Computed values

Crystal  Symmetry  Functional  Remark  Result
Pt<sub>5</sub>CoMo<sub>2</sub>  Amm2  GGA-PBEsol  -  cell volume (16 atoms) 231.4 Å³; volume per atom 14.46 Å³
AuCo<sub>3</sub>FeTi  R3m  GGA-PBEsol  doubtful  cell volume (hexagonal axes, 18 atoms) 220.9 Å³
B19 TiAu  Pmma  r²SCAN  -  cell volume 67.46 Å³; number of formula units Z 2
InAu<sub>8</sub>  C2/m  GGA-PBEsol  -  cell volume (Z = 2) 313.4 Å³
Au<sub>5</sub>Nb  P2/m  optPBE-vdW  -  cell volume (Z = 1) 109.6 Å³
HgCu<sub>2</sub>GeSe<sub>3</sub>S  Cm  r²SCAN  -  cell volume 357.6 Å³; number of atoms in the cell 16; volume per atom 22.35 Å³
SnSi<sub>4</sub>C<sub>5</sub>  P3m1  MACE-MPA-0 (machine-learned potential)  -  cell volume 116.4 Å³; number of formula units Z 1
Sc4TiO8  C2/m  MACE-MPA-0 (machine-learned potential)  -  cell volume 328.4 Å³; number of formula units Z 2; volume per atom 12.63 Å³